{"compound": "Sc₅HfN₆ (scandium hafnium nitride)", "space_group": "C2/m, No. 12", "method": "r2SCAN", "volume of the unit cell [Å³]": 273.1, "number of formula units Z": 2}
{"compound": "intermetallic YFe₃Sn₂", "space_group": "P-62m, No. 189", "method": "PBE", "conventional cell volume (18 atoms) [Å³]": 326.9, "volume per atom [Å³]": 18.16}
{"compound": "A15 V₃Ge", "method": "rev-vdW-DF2", "unit-cell volume [Å³]": 105.9, "number of atoms in the cell": 8}
{"compound": "VTcTe (vanadium technetium telluride)", "space_group": "F-43m, No. 216", "method": "r²SCAN+rVV10", "cell volume [Å³]": 219.8, "number of formula units Z": 4}
{"compound": "In₂C₃Te₃", "space_group": "P-3m1, No. 164", "method": "r²SCAN+rVV10", "conventional cell volume [Å³]": 398.6, "number of formula units Z": 2}
{"compound": "Hg₂Br₃F", "space_group": "C2/m, No. 12", "method": "r²SCAN+rVV10", "unit cell volume (24 atoms) [Å³]": 709.4}
{"compound": "PbHg₄S₅ (lead mercury sulfide)", "space_group": "I4/mmm, No. 139", "method": "r2SCAN", "unit cell volume (Z = 2) [Å³]": 444.2, "volume per atom [Å³]": 22.21}
{"compound": "orthorhombic perovskite BaPbO₃", "method": "r²SCAN+rVV10", "cell volume (Z = 4) [Å³]": 312.0, "volume per atom [Å³]": 15.60}